We ran r2SCAN with HSE06 band edges on crystalline Ti$_3$Ru on a-HfSiO$_4$, with 7 O/nm² at the interface (remark: a learned potential made the glass; doubtful) and found that its p-SBH is 4.499 eV.

We ran r2SCAN shifted to the HSE06 gap on tetragonal ordered LiZr$_{0.5}$Ti$_{0.5}$RhSn [No. 115] and found that its refractive index perpendicular to the c axis at 589 nm is 6.76 and its RI at 589 nm (along c) is 6.58.

We ran r2SCAN meta-GGA on hexagonal ZnS and found that its maximum thickness-shear-mode (TSM) coupling coefficient k² is 0.6 %, its max. e31,f (clamped film) is 0.20 C/m² and its energy harvesting figure of merit in the optimum orientation is 0.5 GPa.

We ran r2SCAN meta-GGA on La2MnPt3Si4 [P-4m2] and found that its number of 5d electrons per lanthanum atom in filled states is 2.3, its centre of gravity of the occupied La 5d states with respect to the Fermi energy is -2.88 eV, its number of 4f electrons per lanthanum atom in filled states is 0.2, its centre of gravity of the occupied La 4f states with respect to the Fermi energy is -2.09 eV, its number of 3d electrons per manganese atom in filled states is 5.5 and its centre of gravity of the occupied Mn 3d states with respect to the Fermi energy is -3.07 eV.

We ran r2SCAN meta-GGA on rhombohedral Cr2S3 [R-3] and found that its vibrational Helmholtz energy A$_{vib}$ at 50 K is 47 meV/atom, its vibrational Helmholtz energy A$_{vib}$ at 100 K is 46 meV/atom, its vibrational Helmholtz energy A$_{vib}$ at 200 K is 35 meV/atom, its vibrational Helmholtz energy A$_{vib}$ at 298 K is 16 meV/atom, its vibrational Helmholtz energy A$_{vib}$ at 600 K is -85 meV/atom and its vibrational Helmholtz energy A$_{vib}$ at 1000 K is -276 meV/atom.

When amorphous Sn50In30Ge20 oxide is calculated with r2SCAN+rVV10 (remark: a learned potential made the glass), the specific mass is 6.31 g/cc.

We ran HSE06 hybrid DFT on a substitutional P impurity at the Si site in parawollastonite (CaSiO$_3$) (4e Wyckoff site, (x, y, z) = (0.23, 0.16, 0.91)) and found that its (+/-) charge transition level above the VBM is 5.23 eV and its (+/-) charge transition level below the CBM is 1.48 eV.

We ran PBEsol+DMFT at 600 K with U = 10 eV on orthorhombic Fe$_3$O$_4$ [No. 74] (u: 10.0, double counting: following, bands: pbesol, kelvin: 600) and found that its smaller of the magnetic-ion shares of the valence and conduction band edge states in DMFT, taken as 0 when no gap exists or a wide band sets it is 0.00 %.